First-principles data

When a-SiO<sub>2</sub>/largely crystalline HfO<sub>2</sub> with a dipole layer of mixed oxide, 75% La plus 25% Rb is calculated with DFT-r2SCAN (remark: a learned potential made the glass), the threshold shift is -1.153 V, the added thickness is 2.941 Å and the energy per cation from its crystalline oxide is -0.828 eV.

When Bi<sub>2</sub>O<sub>6</sub>Sr<sub>3</sub> (R-3, no. 148) is calculated with DFT-r2SCAN, the formation energy is -2.23 eV/atom.

We ran DFT-r2SCAN on La2Mg6Sn3 (P-62m) and found that its unscreened plasma energy of free electrons is 1.64 eV, its least unscreened plasma energy over polarisations is 1.52 eV, its lowest plasmon is 12.30 eV, its plasmonic quality −ε1/ε2 at 633 nm is 0.21, its sunlight absorbed by an opaque piece is 42 % and its daylight through a 10 nm film is 20 %.

We ran DFT (LDA) on CsTlSe (P4/nmm) and found that its onset of strong absorption (10 per μm) is 2.208 eV, its reflectance at 589 nm is 30.32 %, its refractive index at 589 nm is 3.399, its extinction coefficient at 589 nm is 0.399, its refractive index at 193 nm is 1.253 and its extinction coefficient at 193 nm is 1.056.